Calculated properties

ordered Ge2.5Si2.5C (Cm, no. 8); r2SCAN meta-GGA; cell volume (24 atoms): 422.2 Å³
ordered Ba0.25Sr0.75S (Pm-3m, no. 221); PET-MAD-S 1.6 (machine-learned potential); unit cell volume: 233.1 Å³; number of atoms in the cell: 8; volume per atom: 29.14 Å³
Mg2Cd4Ge2Te3Se5 (P3m1, no. 156); r2SCAN meta-GGA; unit cell volume: 458.4 Å³; number of atoms in the cell: 16; volume per atom: 28.65 Å³
Tl2SbBr (P-6m2, no. 187); DFT-LDA; volume of the conventional unit cell: 304.3 Å³; number of atoms in the cell: 8
Ba3W2O6N2 (R-3m, no. 166); r2SCAN meta-GGA; unit-cell volume (hexagonal axes, 39 atoms): 670.8 Å³
In2Ga3Sb5 (Imm2, no. 44); MACE-MPA-0 (machine-learned potential); volume of the unit cell: 643.9 Å³; number of formula units Z: 2; volume per atom: 32.20 Å³
LaRe2SiC (Cmcm, no. 63); rSCAN; conventional cell volume (20 atoms): 328.1 Å³
Zr10Ga3Sb3 (P-62m, no. 189); r2SCAN+rVV10; unit-cell volume (16 atoms): 339.7 Å³
hexagonal Y2O2S (P-3m1, no. 164); DFT (PBE); unit cell volume (Z = 1): 82.97 Å³; volume per atom: 16.59 Å³
ordered Ta0.5Nb0.5N (P3m1, no. 156); SevenNet-0 (machine-learned potential); conventional cell volume (4 atoms): 53.34 Å³
HfZr4Zn3 (P4/mmm, no. 123); DFT (PBEsol); cell volume V (8 atoms): 151.5 Å³
In6P5As (P3m1, no. 156); vdW-DF-C09; unit cell volume (12 atoms): 317.9 Å³
Pt3InC (Pm-3m); WC; unit cell volume (5 atoms): 74.48 Å³
Ga6Se5S (Cm, no. 8); rVV10; cell volume V (Z = 2): 602.7 Å³
LuScSb2 (P4/mmm); r2SCAN+rVV10; cell volume V (4 atoms): 106.3 Å³; volume per atom: 26.58 Å³
VIr5 (Cmmm, no. 65); DFT (PBEsol) (remark: doubtful: it relaxed to a cell whose proportions differ from the given one's by over 8%); unit cell volume (12 atoms): 165.4 Å³
wolframite-type MgMoO4; r2SCAN meta-GGA; cell volume V (Z = 2): 130.6 Å³; volume per atom: 10.88 Å³
CoPt2Ni (I4/mmm); DFT (PBEsol); volume of the conventional unit cell: 103.2 Å³; number of formula units Z: 2
monoclinic Li3InCl6; r2SCAN+rVV10; volume of the unit cell (20 atoms): 410.8 Å³; volume per atom: 20.54 Å³
AlB4Sb5 (R3m, no. 160); PET-MAD-S 1.6 (machine-learned potential); conventional cell volume (hexagonal axes): 599.7 Å³; number of formula units Z: 3; volume per atom: 19.99 Å³
AlGaB4 (Immm); AM05; unit-cell volume (12 atoms): 106.2 Å³
Na3VO4 (I-42m, no. 121); DFT-LDA; cell volume: 226.5 Å³; number of formula units Z: 2; volume per atom: 14.15 Å³
AgRhPtBi (F-43m, no. 216); MACE-MPA-0 (machine-learned potential); unit cell volume: 294.4 Å³; number of formula units Z: 4
periclase (MgO); SCAN; unit-cell volume (Z = 4): 74.27 Å³
RbZn4As3 (P4/mmm, no. 123); r2SCAN+rVV10; unit cell volume: 175.3 Å³; number of atoms in the cell: 8
NaCl-type SrTe; DFT (PBE); unit cell volume (8 atoms): 303.6 Å³
BaPt4In (F-43m, no. 216); DFT (PBEsol); unit cell volume: 460.9 Å³; number of atoms in the cell: 24
Cd3Hg2Zn2Te7 (R3m, no. 160); DFT (PBEsol); unit cell volume (hexagonal axes): 1363 Å³; number of atoms in the cell: 42; volume per atom: 32.45 Å³
cubic antiperovskite Sr3NBi; CHGNet 0.3.0 (machine-learned potential); volume of the conventional unit cell: 145.0 Å³; number of formula units Z: 1
RbAuSe (Cmcm, no. 63); r2SCAN+rVV10; cell volume V: 375.1 Å³; number of formula units Z: 4
LaPtSb (F-43m, no. 216); r2SCAN meta-GGA; volume of the conventional unit cell: 319.9 Å³; number of formula units Z: 4
Ti2Ir2Co2ZnGa (P-4m2); OFR2; volume of the unit cell: 105.1 Å³; number of atoms in the cell: 8